Computed values

Bi$_2$Ni$_6$O$_{11}$ (bismuth nickel oxide) (P$\bar{1}$)
functional: r²SCAN+U
volume of the conventional unit cell (19 atoms): 220.4 Å³
volume per atom: 11.60 Å³